ScAlTe3 (space group Cmc21), no spin / r2SCAN+rVV10 / formation energy -0.98 eV per atom
YIrC (space group P42/mmc) / r2SCAN / formation energy -0.62 eV per atom
CrO(PO4) (space group Cc) / r2SCAN+U / formation energy -2.08 eV per atom
Ti2TaC3 (space group Immm, #71) / PBEsol / formation energy -0.91 eV per atom
MnZnGe (space group I4/mmm, #139) / r2SCAN / formation energy -0.08 eV per atom
Rb2SrPbCl6 (space group P21/c, #14) / r2SCAN+rVV10 / formation energy -2.22 eV per atom
ZrSnS3 (space group Pnma, #62) / revPBE (remark: it relaxed far from the starting structure) / formation energy -1.10 eV per atom
Sc4ZrRh (space group P4/mmm, #123) / r2SCAN / formation energy -0.30 eV per atom
Ge3Pb4C5 (space group P3m1, #156) / r2SCAN / formation energy 0.97 eV per atom
green phase BaGd2CuO5 / PBEsol / formation energy -2.73 eV per atom
CsGeB3O7 (space group Pna21, #33) / PBE / formation energy -2.23 eV per atom
CoRh2Ir8 (space group C2/m, #12) / r2SCAN / formation energy 0.00 eV per atom
RhPd3 (space group I4/mmm, #139) / r2SCAN / formation energy 0.06 eV per atom
SrAg2Zn3 (space group P6/mmm, #191) / r2SCAN / formation energy -0.22 eV per atom
LaAuO2 (space group P63/mmc, #194) / r2SCAN / formation energy -2.37 eV per atom
CoNi2Pd (space group R3m, #160) / r2SCAN / formation energy 0.07 eV per atom
Ni12ZnAs3 (space group P4/mmm) / r2SCAN / formation energy -0.14 eV per atom
Sc2RhPt5 (space group Pbam) / r2SCAN / formation energy -1.05 eV per atom
PbZnO2 (space group P4mm, #99), ultrathin sheet, thickness 1 layer / r2SCAN+rVV10 / formation energy -1.24 eV per atom
Co2Pd2SbAs (space group P4mm, #99) / HSE06 / formation energy -0.20 eV per atom
Ca2HfO4 (space group C2/m, #12) / r2SCAN / formation energy -3.36 eV per atom
W2SeS3 (space group Cmce, #64) / r2SCAN+rVV10 / formation energy -0.84 eV per atom
NbGe2 (space group Fddd) / r2SCAN / formation energy -0.29 eV per atom; vs expt.: NbGe2 (hexagonal, P6222): formation enthalpy = -87.1 kJ/mol, or -0.301 eV/atom (298 K, derived from disproportionation temperature and thermodynamic data)
BaSrPb2Br2 (space group R3m, #160), superlattice, 1/1 stacking / PBEsol+D3 (remark: doubtful: it includes the strain energy of another functional's geometry) / formation energy -1.53 eV per atom
Al5Ni (space group P4/mmm) / LDA (remark: doubtful: it includes the strain energy of another functional's geometry) / formation energy -0.22 eV per atom
Na6Si3OS8 (space group P21/c, #14) / BLYP / formation energy -1.27 eV per atom
PdAu2In (space group P4/mmm, #123) / HSE06 (remark: doubtful: it includes the strain energy of another functional's geometry) / formation energy -0.38 eV per atom
P2Cl13 (space group P-1, #2) / r2SCAN+rVV10 / formation energy -0.62 eV per atom
PbMnZrO5 (space group R32, #155) / r2SCAN+U+rVV10 / formation energy -2.44 eV per atom
K2CuNbS4 (space group Fddd) / r2SCAN+rVV10 / formation energy -1.23 eV per atom
Ca5Al4Sn (space group P4/mmm) / LDA (remark: doubtful: it includes the strain energy of another functional's geometry) / formation energy -0.30 eV per atom
BiScS3 (space group R3c, #161) / r2SCAN+rVV10 / formation energy -1.29 eV per atom